DFT results

According to DFT (r2SCAN), K₂InPuO₆ [Fm3̄m] has a size of the spin moment per plutonium atom with spin-orbit interaction included of 1.08 Bohr magnetons. At the r²SCAN+U level, FrGdW₂O₈ [C2/c] shows a size of the spin moment per gadolinium atom with spin-orbit interaction included of 6.85 Bohr magnetons. According to r²SCAN+U, TlCoFeF₆ [P1̄] has a size of the spin moment per cobalt atom with spin-orbit interaction included of 2.62 Bohr magnetons and a size of the spin moment per iron atom with spin-orbit interaction included of 4.07 Bohr magnetons. At the r²SCAN+rVV10 level, uranium dibismuthide (UBi₂) [P4/nmm] shows a size of the spin moment per uranium atom with spin-orbit interaction included of 2.34 Bohr magnetons. According to DFT (r2SCAN), LiSr2OsN4 [P21/m] has a size of the spin moment per osmium atom with spin-orbit interaction included of 0.23 Bohr magnetons. According to DFT (r2SCAN), ZnCm₂(SO₄)₂(TeO₃)₂ [P1̄] has a magnitude of the Cm spin magnetic moment with spin-orbit coupling of 6.26 Bohr magnetons. At the DFT (r2SCAN) level, Co₃RhPt₄ [Pmma] shows a size of the spin moment per cobalt atom with spin-orbit interaction included of 2.24 Bohr magnetons, a size of the spin moment per rhodium atom with spin-orbit interaction included of 0.80 Bohr magnetons, a size of the spin moment per platinum atom with spin-orbit interaction included of 0.37 Bohr magnetons and a net spin moment with SOC of 8.55 μB per formula unit. At the DFT (r2SCAN) level, Pu₂Rh₃As [R3̄m] shows a size of the spin moment per plutonium atom with spin-orbit interaction included of 4.31 Bohr magnetons. According to DFT (r2SCAN), Mn₂Pd₆Pt [C2/m] has a size of the spin moment per manganese atom with spin-orbit interaction included of 4.14 Bohr magnetons. According to r²SCAN+rVV10, Li₃Y₂NpTe₆ [C2/m] has a size of the spin moment per neptunium atom with spin-orbit interaction included of 3.69 Bohr magnetons and a net spin moment with SOC of 3.88 μB per formula unit. According to r²SCAN+rVV10, Ti2VTe4 [C2/m] has a size of the spin moment per titanium atom with spin-orbit interaction included of 0.73 Bohr magnetons, a size of the spin moment per vanadium atom with spin-orbit interaction included of 2.38 Bohr magnetons and a net spin moment with SOC of 0.98 μB per formula unit. At the r²SCAN+rVV10 level, Tl₃CmS₃ [P2₁/m] shows a magnitude of the Cm spin magnetic moment with spin-orbit coupling of 6.48 Bohr magnetons. According to DFT (r2SCAN), NaMgIrO₄ [Imma] has a size of the spin moment per iridium atom with spin-orbit interaction included of 0.79 Bohr magnetons. According to r²SCAN+rVV10, BiUTe [P4/nmm] has a size of the spin moment per uranium atom with spin-orbit interaction included of 2.56 Bohr magnetons and a net spin moment with SOC of 2.67 μB per formula unit. At the r²SCAN+rVV10 level, Ba₂PuS₆ [P4₂/nmc] shows a size of the spin moment per plutonium atom with spin-orbit interaction included of 3.86 Bohr magnetons. According to r²SCAN+U, Ra2UTiO6 [I4/mmm] has a size of the spin moment per uranium atom with spin-orbit interaction included of 0.83 Bohr magnetons and a size of the spin moment per titanium atom with spin-orbit interaction included of 0.68 Bohr magnetons. At the r²SCAN+rVV10 level, NaCu₂NpCl₈ [P1̄] shows a size of the spin moment per copper atom with spin-orbit interaction included of 0.36 Bohr magnetons, a size of the spin moment per neptunium atom with spin-orbit interaction included of 2.71 Bohr magnetons and a net spin moment with SOC of 1.88 μB per formula unit. According to r²SCAN+rVV10, KTlTcCl6 [P-31c] has a size of the spin moment per technetium atom with spin-orbit interaction included of 2.05 Bohr magnetons. At the r²SCAN+rVV10 level, EuPd₂Bi₂ [P4/nmm] shows a size of the spin moment per europium atom with spin-orbit interaction included of 6.85 Bohr magnetons. At the DFT (r2SCAN) level, Co₃Ir [I4/mmm] shows a size of the spin moment per cobalt atom with spin-orbit interaction included of 2.08 Bohr magnetons, a size of the spin moment per iridium atom with spin-orbit interaction included of 0.86 Bohr magnetons and a net spin moment with SOC of 6.82 μB per formula unit. At the r²SCAN+rVV10 level, ordered K₁.₅Li₀.₅PaS₃ [C2/m] shows a size of the spin moment per protactinium atom with spin-orbit interaction included of 0.84 Bohr magnetons. At the DFT (r2SCAN) level, Sr₂PtCmO₆ [P2₁/c] shows a size of the spin moment per platinum atom with spin-orbit interaction included of 0.11 Bohr magnetons, a magnitude of the Cm spin magnetic moment with spin-orbit coupling of 5.69 Bohr magnetons and a net spin moment with SOC of 5.91 μB per formula unit. According to r²SCAN+rVV10, KBaNpS4 [I4mm] has a size of the spin moment per neptunium atom with spin-orbit interaction included of 2.08 Bohr magnetons. According to r²SCAN+rVV10, Tl₃Ce₃ZrSe₈ [R3̄m] has a size of the spin moment per cerium atom with spin-orbit interaction included of 1.00 Bohr magnetons and a net spin moment with SOC of 2.97 μB per formula unit.